Within r2SCAN+U, Li2NiSnO4 in I-4m2 is found to have a formation enthalpy of -1.9 eV per atom. ScZrRuAg in P4mm, #99 was studied in r2SCAN meta-GGA, where its Sc 3d orbital occupancy per atom equals 1.8, its centre of gravity of the occupied Sc 3d states with respect to the Fermi energy equals -2.09 eV, its Zr 4d orbital occupancy per atom equals 3.0, its centre of gravity of the occupied Zr 4d states with respect to the Fermi energy equals -2.45 eV, its Ru 4d orbital occupancy per atom equals 7.4 and its centre of gravity of the occupied Ru 4d states with respect to the Fermi energy equals -2.61 eV. SiH4 in I-43m was studied in r2SCAN+D3(BJ), where its theoretical band gap E_g equals 7.3 eV. Within HSE06 hybrid DFT, ZnSc2GeN4 in Pm, #6 is found to have a theoretical band gap E_g of 2.3 eV. Within r2SCAN meta-GGA, a (10-1)-oriented surface of Ca2FePtO6 in P2_1/c, #14 (terminated by 2 O, with O beneath) is found to have a Fe magnetic moment (topmost sites, within atomic spheres) of 2.81 μB. Al5As2Sb3 in R3m was studied in DFT-LDA, where its volume per atom equals 26 Å3/atom. Within HSE06 hybrid DFT, the P_Te–V_Cd complex in cadmium(II) telluride (CdTe) (remark: the host may rearrange around P_Te–v_Cd(+1); the host may rearrange around P_Te–v_Cd(-1); P_Te–v_Cd can rearrange into a lower defect) is found to have a trap level E_t − E_v (+/-) of 0.65 eV and a trap depth E_c − E_t (+/-) of 0.86 eV. BaO(100) [Fm-3m] with a Si3N4(10-10) [P6_3/m] overlayer was studied in r2SCAN+rVV10, where its W_sep equals 2.49 J/m2, its shortest nearest-neighbour distance across the interface equals 1.64 angstrom and its dipole potential step across the interface equals 3.38 eV. LaAg3Sb2 in P4/nmm was studied in r2SCAN+rVV10, where its density equals 8.39 g/cm^3, its ΔE vs. competing phases equals 17 meV atom⁻¹, its cohesion energy equals 3.78 eV per atom and its DOS at the Fermi level equals 0.21 per eV per atom. Na3UN3 in I4/mcm, #140 was studied in r2SCAN meta-GGA, where its density equals 5.64 g/cm^3, its ΔE vs. competing phases equals 16 meV atom⁻¹ and its cohesion energy equals 4.04 eV per atom. Within r2SCAN+U, Sr3YCoO6 in R-3c is found to have a 298 K rms displacement ⟨u_c²⟩^(1/2) of oxygen atoms of 0.071 angstrom and an rms vibrational amplitude of oxygen in a direction perpendicular to c at 298 K of 0.079 angstrom. B3As2Sb in P3m1 (-0.75% biaxial strain in the (10-10) plane) was studied in evGW0@r2SCAN, where its theoretical E_g (direct) equals 2.391 eV. SrPd2InSn in P2_1/m, #11 was studied in r2SCAN meta-GGA, where its mean Bader charge on strontium atoms equals 1.43 e, its mean Bader charge on palladium atoms equals -0.92 e, its mean Bader charge on indium atoms equals 0.21 e and its mean Bader charge on tin atoms equals 0.19 e. Within vdW-DF2, Th3P4-type trihafnium tetranitride is found to have a theoretical band gap E_g of 1.3 eV. As measured, it has a band gap of 1.8 eV (cubic Th3P4 type, nearly direct; spectroscopy combined with theory, soft X-ray spectroscopy). Mg2CuGe2 in C2/m, #12 was studied in r2SCAN meta-GGA, where its density of electronic states at ε_F equals 0.24 per eV per atom. Within r2SCAN with HSE06 band edges, the O_As defect in BeZnSn2As4 in I-4, #82 (defect formation energy minimized over growth conditions) (remark: further charges may be stable) is found to have an energy of formation for net charge +1 with the electron chemical potential at the VBM of 3.71 eV, an energy of formation for net charge 0 with the electron chemical potential at the VBM of 4.04 eV, an energy of formation for net charge -1 with the electron chemical potential at the VBM of 4.37 eV, an energy of formation for net charge -2 with the electron chemical potential at the VBM of 5.56 eV and an energy of formation for net charge -3 with the electron chemical potential at the VBM of 6.92 eV.